Calculated properties

LaCuPF (P4/nmm, tetragonal) was studied in DFT (r2SCAN), where its nearest-neighbour Cu–P distance equals 2.41 Å and its nearest-neighbour La–F distance equals 2.56 Å.